Calculated properties

crystal & symmetry & method & result \\
\hline
MoSnO4 & I4_1md, no. 109 & DFT (r2SCAN) & states at Fermi level with spin-orbit coupling 0.12 per eV per atom \\
GaV2C & R3m, no. 160 & DFT (r2SCAN) & electrons per atom (filled shells, C 2p) 3.3; band centre from the Fermi level (filled shells, C 2p) -4.70 eV \\